DFT results

Crystal & Space group & Case & Functional & Remark & Result \\
\hline
tetragonal MgGa3 & I4/mmm & - & PBEsol & - & in-plane ρλ product 7.385 10⁻¹⁶ Ω m²; c-axis resistivity–mean free path product 7.686 10⁻¹⁶ Ω m² \\
tetragonal Cu5InGe & P4/mmm & - & mBEEF & doubtful: it includes the strain energy of another functional's geometry & E_f 0.02 eV/atom \\
delafossite CuAlO2 & R-3m & - & r2SCAN & - & electron Fröhlich coupling constant α 0.93; Fröhlich polaron binding energy for electrons 78.0 meV; large-polaron mass m_pol (electrons) 0.883 m₀; Fröhlich polaron coupling constant αh of valence-band holes 2.07; large hole polaron binding energy 180.9 meV; phonon-renormalized hole mass (Fröhlich polaron) 3.251 m₀ \\
monoclinic CdC4N2H4Cl2 & C2/m & - & r2SCAN+rVV10 and r2SCAN & - & electron polaron coupling constant α 3.67; electron polaron binding energy 101 meV; electron polaron effective mass 4.0 m₀; average longitudinal optical (LO) phonon energy 26 meV \\
monoclinic CsBaMnS4 & P21/m & - & r2SCAN+rVV10 & - & Curie temperature 20 K; TMF 38 K; Curie–Weiss temperature 38 K; total magnon bandwidth W_mag 24 meV \\
monoclinic CsRuS2 & C2/m & - & r2SCAN+rVV10 & - & per-atom electron population of the occupied Cs(5p) states 6.0; centroid of the occupied Cs 5p PDOS (E_VBM = 0) -8.86 eV; per-atom electron population of the occupied Ru(4d) states 6.9; centroid of the occupied Ru 4d PDOS (E_VBM = 0) -3.25 eV; per-atom electron population of the occupied S(3p) states 4.6; centroid of the occupied S 3p PDOS (E_VBM = 0) -3.71 eV \\
monoclinic CaV2O6 & C2/m & vanadium-on-calcium antisite & r2SCAN with HSE06 band edges & - & number of singly occupied orbitals in the +3 charge state 0.00; number of singly occupied orbitals in the +2 charge state 1; number of singly occupied orbitals in the +1 charge state 2; number of singly occupied orbitals in the 0 charge state 3; number of singly occupied orbitals in the -1 charge state 4 \\
trigonal Mg2In2Te5 & P-3m1 & - & r2SCAN+rVV10 & - & Mg-projected mean phonon frequency 185 1/cm; In-projected mean phonon frequency 116 1/cm; Te-projected mean phonon frequency 94 1/cm \\
(10-14)-oriented hexagonal Zr2NiAs2 surface & P63/mmc & nonmagnetic calculation & r2SCAN & - & surface energy σ 1.39 J/m2 \\
hexagonal MnB2 & P63/mmc & using the WB2 cell parameters & SevenNet-l3i5 (machine-learned potential) & without LO-TO splitting & maximum zone-center phonon frequency (no LO-TO splitting) 772 1/cm \\
Ba3LaIr2O9 & C2/c & - & r2SCAN & - & iridium site moment 0.18 μB \\
orthorhombic In3Se2 & Fdd2 & - & r2SCAN+rVV10 & - & average Bader volume of In 23.5 Å³; average Bader volume of Se 28.4 Å³ \\